DFT results

With r²SCAN, we obtain for Ni2AuSn (space group Pmmn, no. 59) a resistivity times mean free path along worst axis of 9.60 ×10⁻¹⁶ Ω m². With r²SCAN, we obtain for SrAu2ZnSn(001) (space group I-4m2, no. 119) (ZnSn termination above Au) a work function of 4.39 eV. With HSE, we obtain for MgNi4P2(11-20) (space group R-3m, no. 166) (3.8-Å-thick slab) a work function of 4.36 eV. With r²SCAN, we obtain for zinc succinate (space group C2, no. 5) (remark: signs depend on the cell's orientation) an electrons' part of the Pockels coefficient (r41) of -0.13 pm/V, an electrons' part of the Pockels coefficient (r43) of 0.48 pm/V, an electrons' part of the Pockels coefficient (r22) of 0.35 pm/V, an electrons' part of the Pockels coefficient (r32) of 0.49 pm/V, an electrons' part of the Pockels coefficient (r63) of -0.20 pm/V and an electrons' part of the Pockels coefficient (r12) of -0.49 pm/V. With r²SCAN, we obtain for Cu3Zn2Ga8 (space group P2/m) a states at the Fermi level per eV per atom of its element (Cu 3d) of 0.098, a states at the Fermi level per eV per atom of its element (Zn 3d) of 0.016, a states at the Fermi level per eV per atom of its element (Ga 4s) of 0.087 and a states at the Fermi level per eV per atom of its element (Ga 4p) of 0.28. With GGA-PBEsol, we obtain for Hf2AlGe (space group Amm2) a bulk modulus of 134 GPa. Calculations on AuIn2SnBi (space group P3m1, no. 156) with r²SCAN+rVV10 yield a formation energy of -0.04 eV/atom. With r²SCAN, we obtain for KYO2 (space group R-3m, no. 166) a highest polar longitudinal frequency of 543 cm-1.